{"compound": "intermetallic GaAlBi2", "space_group": "I-42d, tetragonal", "method": "hybrid DFT (HSE06)", "calculated energy gap [eV]": 0.0}
{"compound": "cadmium cobalt plutonium oxide (CdCoPu2O8)", "space_group": "Cmmm, orthorhombic", "method": "r2SCAN+U shifted to the HSE06 gap", "energy at which direct absorption first reaches 10 per micrometre [eV]": 2.15, "linear absorption coefficient (direct transitions, 589 nm) [per μm]": 0.00, "ideal solar cell efficiency for a 0.5 μm thick absorber with direct absorption only [%]": 19.0}